Compound, Symmetry, Functional, Remark, Electronic contribution to the thermal conductivity at 300 K (Wiedemann–Franz law) [W/mK], Pugh's ratio B/G, Longitudinal sound velocity [km/s], Shear-wave speed c_s [km/s], Debye velocity [km/s], Debye characteristic temperature [K], Theoretical minimum κ_L [W/mK]
ScAgZnAl, F-43m, r²SCAN, "metallic, and in good metals electrons carry most of the heat", 60, 2.51, 5.04, 2.57, 2.88, 334, 0.86
Pd₃Te₂, Cmcm, r²SCAN, "metallic, and in good metals electrons carry most of the heat", 19, 4.42, 3.94, 1.64, 1.86, 204, 0.55